1. RhKF6 (#148): BEEF-vdW volume of the unit cell (hexagonal axes, Z = 3) 381.9 Å³
2. MnNa2K4Cl8 (#139): PBEsol cell volume 864.6 Å³, number of formula units Z 2, volume per atom 28.82 Å³